{"formula": "Ni3Sn4(100)/Ag3Sn(100)", "xc": "r2SCAN+rVV10", "minimum atom–atom distance between film and substrate [Å]": 2.48}
{"formula": "V(110)/cubic CdSe(110)", "xc": "r2SCAN+rVV10", "minimum atom–atom distance between film and substrate [Å]": 2.44, "interface dipole Δ [eV]": 0.42}
{"formula": "Ta(110)/tetragonal BaTiO3(110)", "xc": "r2SCAN+rVV10", "minimum atom–atom distance between film and substrate [Å]": 2.08, "interface dipole Δ [eV]": 1.32}
{"formula": "Al(111)/Ca2Ge(001)", "xc": "r2SCAN+rVV10", "minimum atom–atom distance between film and substrate [Å]": 2.55, "interface dipole Δ [eV]": 1.40}
{"formula": "NbB(010)/YOF(0001)", "xc": "r2SCAN+rVV10", "minimum atom–atom distance between film and substrate [Å]": 2.23, "interface dipole Δ [eV]": 1.64}
{"formula": "Ru(10-10)/CuCrO2(11-20)", "xc": "r2SCAN+rVV10", "minimum atom–atom distance between film and substrate [Å]": 2.13, "interface dipole Δ [eV]": 0.962}
{"formula": "Pm-3m VIr3(110) on R-3m RbErO2(10-14)", "xc": "r2SCAN+rVV10", "minimum atom–atom distance between film and substrate [Å]": 2.11, "interface dipole Δ [eV]": 3.62}
{"formula": "PtSi(100)/ZnRh2O4(111)", "xc": "r2SCAN+rVV10", "minimum atom–atom distance between film and substrate [Å]": 1.71, "interface dipole Δ [eV]": 1.50}
{"formula": "VIr3(110)/Cu2GeS3(010)", "xc": "r2SCAN+rVV10", "minimum atom–atom distance between film and substrate [Å]": 2.27, "interface dipole Δ [eV]": -0.19}
{"formula": "P4/nmm CuMnAs(001) on I-42m Cu2WS4(001)", "xc": "r2SCAN+rVV10", "minimum atom–atom distance between film and substrate [Å]": 2.32, "interface dipole Δ [eV]": 0.09}
{"formula": "Ti3AlC2(0001)/ZrSe3(001)", "xc": "r2SCAN+rVV10", "minimum atom–atom distance between film and substrate [Å]": 2.42, "interface dipole Δ [eV]": 0.06}
{"formula": "InGaP2(001) [zincblende (100)]/Ba4As2O(001)", "xc": "r2SCAN+rVV10", "minimum atom–atom distance between film and substrate [Å]": 2.59}
{"formula": "CrB(010)/FeNi3(110)", "xc": "r2SCAN+rVV10", "minimum atom–atom distance between film and substrate [Å]": 1.88}
{"formula": "InTe(100)/ZnSe(110)", "xc": "r2SCAN+rVV10", "minimum atom–atom distance between film and substrate [Å]": 2.78, "interface dipole Δ [eV]": -0.54}
{"formula": "Fd-3m YNi2(100) on I-42m Zr3GeO8(001)", "xc": "r2SCAN+rVV10", "minimum atom–atom distance between film and substrate [Å]": 1.88, "interface dipole Δ [eV]": -0.77}
{"formula": "TaS2(0001)/CdCl2(0001)", "xc": "r2SCAN+rVV10", "minimum atom–atom distance between film and substrate [Å]": 3.46, "interface dipole Δ [eV]": 0.10}
{"formula": "ScSb(100)/BaMg2P2(10-11)", "xc": "r2SCAN+rVV10", "minimum atom–atom distance between film and substrate [Å]": 2.79, "interface dipole Δ [eV]": 1.57}
{"formula": "ZnGa2O4(100)/CdSnAs2(100)", "xc": "r2SCAN+rVV10", "minimum atom–atom distance between film and substrate [Å]": 2.17}
{"formula": "IrF3(0001)/Si(111)", "xc": "r2SCAN+rVV10", "minimum atom–atom distance between film and substrate [Å]": 1.66}
{"formula": "Cr(111)/rhombohedral Al2O3(0001)", "xc": "r2SCAN+rVV10", "minimum atom–atom distance between film and substrate [Å]": 2.14, "interface dipole Δ [eV]": 1.20}
{"formula": "ScPd3(100)/Si(100)", "xc": "r2SCAN+rVV10", "minimum atom–atom distance between film and substrate [Å]": 2.37, "interface dipole Δ [eV]": -0.40}
{"formula": "LaNi2(111)/Fe2O3(0001)", "xc": "r2SCAN+rVV10", "minimum atom–atom distance between film and substrate [Å]": 2.25, "interface dipole Δ [eV]": -0.111}
{"formula": "WSi2(001)/CuPN2(101)", "xc": "r2SCAN+rVV10", "minimum atom–atom distance between film and substrate [Å]": 1.71, "interface dipole Δ [eV]": -0.37}
{"formula": "LuIr2(111)/hexagonal MoS2(0001)", "xc": "r2SCAN+rVV10", "minimum atom–atom distance between film and substrate [Å]": 2.21, "interface dipole Δ [eV]": -0.792}
{"formula": "Ag(100)/Ge(111), lattice match 3", "xc": "r2SCAN+rVV10", "minimum atom–atom distance between film and substrate [Å]": 2.58, "interface dipole Δ [eV]": -0.579}
{"formula": "HoS(100)/BaH2(100)", "xc": "r2SCAN+rVV10", "minimum atom–atom distance between film and substrate [Å]": 2.09, "interface dipole Δ [eV]": 0.14}
{"formula": "I41/amd Sn(101) on P21/c ZrO2(110)", "xc": "r2SCAN+rVV10", "minimum atom–atom distance between film and substrate [Å]": 2.15, "interface dipole Δ [eV]": 1.29}
{"formula": "BaPd(010)/BiGaO3(100)", "xc": "r2SCAN+rVV10", "minimum atom–atom distance between film and substrate [Å]": 2.49, "interface dipole Δ [eV]": -1.57}
{"formula": "Mo(100)/Ba3V2O8(01-12)", "xc": "r2SCAN+rVV10", "minimum atom–atom distance between film and substrate [Å]": 1.99, "interface dipole Δ [eV]": 1.48}
{"formula": "BP(100)/BiF3(010)", "xc": "r2SCAN+rVV10", "minimum atom–atom distance between film and substrate [Å]": 1.38, "interface dipole Δ [eV]": 0.48}
{"formula": "I41md NbAs(101) on Fm-3m ZrO2(111)", "xc": "r2SCAN+rVV10", "minimum atom–atom distance between film and substrate [Å]": 2.05, "interface dipole Δ [eV]": 0.441}
{"formula": "hexagonal NbN(10-12)/CaO(100)", "xc": "r2SCAN+rVV10", "minimum atom–atom distance between film and substrate [Å]": 1.96, "interface dipole Δ [eV]": 2.03}